Task: estimate the r²SCAN result for Ru4Ga3Sn in P4/mmm.
Answer: ε″ (interband, 0.5 eV) 26, ε″ (interband, 0.75 eV) 8.0, ε″ (interband, 1 eV) 3.8, ε″ (interband, 1.25 eV) 2.2, ε″ (interband, 1.5 eV) 2.5 and ε″ (interband, 2 eV) 7.7

Q: What does r²SCAN give for PtAg6Au5 in Immm?
A: The ε″ (interband, 3 eV) is 7.8 and the ε″ (interband, 5 eV) is 4.5.

Task: estimate the r²SCAN result for Mo3Rh2N in P4132.
Answer: ε″ (interband, 3 eV) 25 and ε″ (interband, 5 eV) 11

Q: What does r²SCAN give for Rh3Zn2 in P4/mmm?
A: The ε″ (interband, 0.5 eV) is 134, the ε″ (interband, 0.75 eV) is 90, the ε″ (interband, 1 eV) is 51, the ε″ (interband, 1.25 eV) is 37, the ε″ (interband, 1.5 eV) is 26 and the ε″ (interband, 2 eV) is 20.

Task: estimate the r²SCAN result for LaPdSiN in P4/nmm.
Answer: ε″ (interband, 3 eV) 5.7 and ε″ (interband, 5 eV) 6.7

Task: estimate the r²SCAN result for La2Ge3Si in Fmmm.
Answer: ε″ (interband, 3 eV) 13 and ε″ (interband, 5 eV) 7.7

Q: What does r2SCAN+rVV10 give for Y8Bi3Te4Se in R-3m?
A: The ε″ (interband, 3 eV) is 8.5 and the ε″ (interband, 5 eV) is 8.8.

Task: estimate the r²SCAN result for LaTa2Ir2 in I4/mmm.
Answer: ε″ (interband, 0.5 eV) 27, ε″ (interband, 0.75 eV) 26, ε″ (interband, 1 eV) 20, ε″ (interband, 1.25 eV) 18, ε″ (interband, 1.5 eV) 17 and ε″ (interband, 2 eV) 21

Q: What does r²SCAN give for Nb2GaSb3 in P-4m2?
A: The ε″ (interband, 0.5 eV) is 16, the ε″ (interband, 0.75 eV) is 24, the ε″ (interband, 1 eV) is 14, the ε″ (interband, 1.25 eV) is 13, the ε″ (interband, 1.5 eV) is 13 and the ε″ (interband, 2 eV) is 18.

Q: What does r²SCAN give for Ca3Ag7Zn4 in C2/m?
A: The ε″ (interband, 3 eV) is 3.4 and the ε″ (interband, 5 eV) is 4.0.

Task: estimate the r²SCAN result for YIr2Al4 in Pnma.
Answer: ε″ (interband, 0.5 eV) 82, ε″ (interband, 0.75 eV) 59, ε″ (interband, 1 eV) 41, ε″ (interband, 1.25 eV) 32, ε″ (interband, 1.5 eV) 26 and ε″ (interband, 2 eV) 17

Task: estimate the r2SCAN+U result for LaCu3O4 in Pm-3n.
Answer: ε″ (interband, 0.5 eV) 16, ε″ (interband, 0.75 eV) 3.8, ε″ (interband, 1 eV) 2.2, ε″ (interband, 1.25 eV) 0.55, ε″ (interband, 1.5 eV) 0.17 and ε″ (interband, 2 eV) 0.20

Q: What does r²SCAN give for Mg2PtGa2 in C2/m?
A: The ε″ (interband, 0.5 eV) is 80, the ε″ (interband, 0.75 eV) is 56, the ε″ (interband, 1 eV) is 40, the ε″ (interband, 1.25 eV) is 28, the ε″ (interband, 1.5 eV) is 21 and the ε″ (interband, 2 eV) is 15.

Task: estimate the r2SCAN+rVV10 result for Ba2SrAg3Bi4 in P-4m2.
Answer: ε″ (interband, 3 eV) 12 and ε″ (interband, 5 eV) 5.6

Task: estimate the r²SCAN result for LaRhAu2 in I4/mmm.
Answer: ε″ (interband, 3 eV) 14 and ε″ (interband, 5 eV) 10

Task: estimate the r²SCAN result for ScMg2Sn2 in Cmcm.
Answer: ε″ (interband, 0.5 eV) 90, ε″ (interband, 0.75 eV) 55, ε″ (interband, 1 eV) 42, ε″ (interband, 1.25 eV) 37, ε″ (interband, 1.5 eV) 35 and ε″ (interband, 2 eV) 31

Task: estimate the r2SCAN+rVV10 result for SrAgTe2 in I4/mmm.
Answer: ε″ (interband, 3 eV) 7.2 and ε″ (interband, 5 eV) 8.7

Task: estimate the r²SCAN result for Ni3Cu in Imm2.
Answer: ε″ (interband, 3 eV) 10 and ε″ (interband, 5 eV) 4.8

Q: What does r²SCAN give for NbWMo in Fmm2?
A: The ε″ (interband, 3 eV) is 20 and the ε″ (interband, 5 eV) is 23.

Task: estimate the r²SCAN result for Ca2NiPt4Sn3 in P-4m2.
Answer: ε″ (interband, 0.5 eV) 84, ε″ (interband, 0.75 eV) 42, ε″ (interband, 1 eV) 33, ε″ (interband, 1.25 eV) 31, ε″ (interband, 1.5 eV) 22 and ε″ (interband, 2 eV) 15

Task: estimate the r²SCAN result for Li4Ir2GaSi in P-4m2.
Answer: ε″ (interband, 3 eV) 9.6 and ε″ (interband, 5 eV) 3.1

Q: What does r²SCAN give for Y3PdPt2Sn3 in P-62m?
A: The ε″ (interband, 3 eV) is 17 and the ε″ (interband, 5 eV) is 7.8.

Q: What does r²SCAN give for La2ZnGa10 in I4/mmm?
A: The ε″ (interband, 3 eV) is 19 and the ε″ (interband, 5 eV) is 6.5.

Q: What does r²SCAN give for V2CrMn in P4/mmm?
A: The ε″ (interband, 0.5 eV) is 42, the ε″ (interband, 0.75 eV) is 36, the ε″ (interband, 1 eV) is 33, the ε″ (interband, 1.25 eV) is 19, the ε″ (interband, 1.5 eV) is 19 and the ε″ (interband, 2 eV) is 22.

Task: estimate the r²SCAN result for Sr2Mg5In5 in Pmmm.
Answer: ε″ (interband, 0.5 eV) 85, ε″ (interband, 0.75 eV) 52, ε″ (interband, 1 eV) 41, ε″ (interband, 1.25 eV) 33, ε″ (interband, 1.5 eV) 28 and ε″ (interband, 2 eV) 18

Q: What does r²SCAN give for Pd3Ag2Zn in Cmmm?
A: The ε″ (interband, 3 eV) is 8.8 and the ε″ (interband, 5 eV) is 4.5.

Task: estimate the r²SCAN result for Ag2Ga3 in C2/c.
Answer: ε″ (interband, 0.5 eV) 109, ε″ (interband, 0.75 eV) 84, ε″ (interband, 1 eV) 59, ε″ (interband, 1.25 eV) 53, ε″ (interband, 1.5 eV) 44 and ε″ (interband, 2 eV) 25

Q: What does r²SCAN give for Ir8PdZnB6 in Pmmm?
A: The ε″ (interband, 3 eV) is 15 and the ε″ (interband, 5 eV) is 11.

Task: estimate the r2SCAN+U result for NiAsO2 in R-3m.
Answer: ε″ (interband, 3 eV) 4.1 and ε″ (interband, 5 eV) 5.2

Task: estimate the r²SCAN result for Sr2CaPd8Pt in R-3m.
Answer: ε″ (interband, 3 eV) 9.2 and ε″ (interband, 5 eV) 4.9

Q: What does r²SCAN give for La6Rh2In in C2/m?
A: The ε″ (interband, 0.5 eV) is 68, the ε″ (interband, 0.75 eV) is 61, the ε″ (interband, 1 eV) is 47, the ε″ (interband, 1.25 eV) is 32, the ε″ (interband, 1.5 eV) is 25 and the ε″ (interband, 2 eV) is 21.

Task: estimate the r²SCAN result for NiZn2 in P4/mmm.
Answer: ε″ (interband, 3 eV) 12 and ε″ (interband, 5 eV) 5.5